Computed values

## Sc3Hf2ZrRu6 (space group Immm)
vdW-DF2 results
unit cell volume (24 atoms): 428.6 Å³

## KNb3Se6 (space group P6322)
r²SCAN results
unit cell volume: 547.0 Å³
number of atoms in the cell: 20
volume per atom: 27.35 Å³

## BaIn2Se4 (space group I422)
BEEF-vdW results
unit cell volume (Z = 2): 464.9 Å³
volume per atom: 33.21 Å³

## GeO6Y2Zn (space group R3)
SevenNet-0 (machine-learned potential) results
unit cell volume (hexagonal axes): 358.3 Å³
number of atoms in the cell: 30

## Li8Na2O44U11W2 (space group P-1)
r²SCAN results
unit cell volume (Z = 1): 893.1 Å³

## I6NaPuTl2 (space group R3)
r2SCAN+rVV10 results
unit cell volume (hexagonal axes): 1280 Å³
number of formula units Z: 3

## Hf3O8Zr (space group P-4m2)
PET-OMAD-S (machine-learned potential) results
unit cell volume: 131.0 Å³
number of formula units Z: 1

## O3PbRu (space group P21/m)
r²SCAN results
unit cell volume (10 atoms): 133.1 Å³

## AlAu4Mg (space group C2/m)
r²SCAN results
unit cell volume (Z = 2): 203.2 Å³

## Se2TeZr (space group Pm)
r2SCAN+D3(BJ) results
unit cell volume: 207.0 Å³
number of formula units Z: 2

## Si9Sn (space group Cm)
PBEsol results
unit cell volume: 425.5 Å³
number of formula units Z: 2
volume per atom: 21.27 Å³

## Be4Mn4Nb3Sc (space group P-4m2)
r²SCAN results
unit cell volume (12 atoms): 157.4 Å³
volume per atom: 13.12 Å³

## tetragonal silicon(IV) sulfide (space group I-42d)
PBEsol results
unit cell volume (Z = 4): 260.7 Å³
volume per atom: 21.73 Å³

## HfSSe (space group P3m1)
PET-MAD-S 1.6+D3(BJ) (machine-learned potential) results
unit cell volume: 70.94 Å³
number of atoms in the cell: 3
volume per atom: 23.65 Å³

## Ag3Zn (space group Pm-3m)
PW91 results
unit cell volume (Z = 1): 68.44 Å³
volume per atom: 17.11 Å³

## BeCd2Mg3S8Zn2 (space group Cmm2)
r²SCAN results
unit cell volume (32 atoms): 680.7 Å³

## hexagonal C40 titanium disilicide
PET-OMAD-S (machine-learned potential) results
unit cell volume: 124.1 Å³
number of formula units Z: 3

## AlKO8V3 (space group Cm)
r2SCAN+U results
unit cell volume (26 atoms): 281.6 Å³

## Hg3AsCl2Br (space group Pm)
MACE-MPA-0 (machine-learned potential) results
unit cell volume: 241.2 Å³
number of atoms in the cell: 7

## Mg3Sb2 (space group P-3m1)
MACE-MPA-0 (machine-learned potential) results
unit cell volume: 134.8 Å³
number of atoms in the cell: 5

## Sr3Be3SbAs2H3 (space group R3)
PET-OMAD-S (machine-learned potential) results
unit cell volume (hexagonal axes, Z = 3): 599.9 Å³

## ClCu2H3O3 (space group R-3m)
r²SCAN results
unit cell volume (hexagonal axes): 566.9 Å³
number of formula units Z: 6

## CaCoNiP2 (space group I-4m2)
PBEsol results
unit cell volume: 136.5 Å³
number of formula units Z: 2

## ScMnCo4 (space group F-43m)
r²SCAN results
unit cell volume (24 atoms): 311.8 Å³